DFT results

## CuPt (P-6m2)
PBEsol results
density: 15.96 g/cm³
mean distance to the nearest neighbour: 2.652 Å
lattice constant a: 2.688 Å
lattice constant c: 4.300 Å
mean distance from the Cu site to its 12 nearest neighbours: 2.670 Å
measured: CuPt (hongshiite, R-3m): density 15.75 g/cm³

## rhombohedral Os3IrAlSi3 (R3), spin-paired calculation
r²SCAN+rVV10 results
density: 13.47 g/cm³
cohesive energy: 6.90 eV/atom